1. VO$_2$ (Imma, No. 74): DFT-PBEsol unit cell volume 186.2 Å³, number of atoms in the cell 12
2. FeBe$_{12}$ (I4/mmm, No. 139): DFT-PBEsol unit cell volume 205.1 Å³, number of atoms in the cell 26